DFT results

According to DFT (r2SCAN), a random alloy of GdYWO6 in P212121 has a mixing energy of 1.0 meV/atom, a symmetric Margules parameter W of 0.017 eV per shared site, a net spin magnetic moment per atom of 0.00 μB per atom, a crystallographic density Dx of 7.34 g/cm3 and a relative volume of mixing ΔV_mix/V_Vegard of 0.0 %. At the r2SCAN+rVV10 level, a disordered solid solution of InₓMo₁₋ₓP (x = 0.625) in F4̄3m (remark: The cell didn't keep the structure that is given, since its atoms lie 0.42 Å (rms) from their sites, so its values are those of a distorted form) shows a mixing energy of 61.6 meV/atom, a symmetric Margules parameter W of 0.526 eV per shared site, a crystallographic density Dx of 5.08 g/cm3 and a relative volume of mixing ΔV_mix/V_Vegard of -2.7 %. According to r2SCAN+U, a disordered solid solution of VₓMn₁₋ₓO₂ (x = 0.75) in Pmma has a mixing energy of -5.6 meV/atom, a symmetric Margules parameter W of -0.090 eV per shared site, a net spin magnetic moment per atom of 0.25 μB per atom, a crystallographic density Dx of 4.79 g/cm3 and a relative volume of mixing ΔV_mix/V_Vegard of -0.1 %. According to r2SCAN+U, a disordered solid solution of MoₓMn₁₋ₓO₂ (x = 0.5) in P4₂/mnm has a mixing energy of -33.3 meV/atom, a symmetric Margules parameter W of -0.400 eV per shared site, a net spin magnetic moment per atom of 0.83 μB per atom, a crystallographic density Dx of 5.50 g/cm3 and a relative volume of mixing ΔV_mix/V_Vegard of 4.5 %. At the DFT (r2SCAN) level, a disordered solid solution of AgₓCu₁₋ₓGaO₂ (x = 0.633) in R3̄m shows a mixing energy of 12.2 meV/atom, a symmetric Margules parameter W of 0.211 eV per shared site, a crystallographic density Dx of 6.94 g/cm3 and a relative volume of mixing ΔV_mix/V_Vegard of 0.0 %. At the DFT (r2SCAN) level, a disordered solid solution of Ir₁₋ₓAlₓ (x = 0.508) in Fm3̄m shows a mixing energy of -585.5 meV/atom, a symmetric Margules parameter W of -2.343 eV per shared site, a crystallographic density Dx of 12.52 g/cm3 and a relative volume of mixing ΔV_mix/V_Vegard of -4.6 %. According to r2SCAN+U, a disordered solid solution of SrMoₓFe₁₋ₓO₃ (x = 0.25) in P4/mmm has a mixing energy of -112.5 meV/atom, a symmetric Margules parameter W of -3.000 eV per shared site, a net spin magnetic moment per atom of 0.00 μB per atom, a crystallographic density Dx of 5.54 g/cm3 and a relative volume of mixing ΔV_mix/V_Vegard of 2.6 %. According to DFT (r2SCAN), a disordered solid solution of GdAlₓSc₁₋ₓO₃ (x = 0.5) in Pnma has a mixing energy of 28.1 meV/atom, a symmetric Margules parameter W of 0.562 eV per shared site, a net spin magnetic moment per atom of 0.00 μB per atom, a crystallographic density Dx of 6.98 g/cm3 and a relative volume of mixing ΔV_mix/V_Vegard of 0.6 %. At the r2SCAN+U level, a disordered solid solution of (NiₓMg₁₋ₓ)₂V₂O₇ (x = 0.625) in P2₁/c shows a mixing energy of 0.1 meV/atom, a crystallographic density Dx of 4.02 g/cm3 and a relative volume of mixing ΔV_mix/V_Vegard of -0.1 %. According to DFT (r2SCAN), a random alloy of Ta2.25Mo0.75B2 in P4/mbm has a mixing energy of -29.2 meV/atom, a symmetric Margules parameter W of -0.260 eV per shared site, a crystallographic density Dx of 13.57 g/cm3 and a relative volume of mixing ΔV_mix/V_Vegard of 0.0 %. At the r2SCAN+U level, a disordered solid solution of CaVₓTi₁₋ₓO₃ (x = 0.875) in Pnma shows a mixing energy of 0.0 meV/atom, a symmetric Margules parameter W of -0.001 eV per shared site, a crystallographic density Dx of 4.25 g/cm3 and a relative volume of mixing ΔV_mix/V_Vegard of 0.1 %. At the DFT (r2SCAN) level, a random alloy of Si1.875Fe1.125N4 in P63/m shows a mixing energy of 106.7 meV/atom, a symmetric Margules parameter W of 1.063 eV per shared site, a crystallographic density Dx of 3.65 g/cm3 and a relative volume of mixing ΔV_mix/V_Vegard of 3.1 %.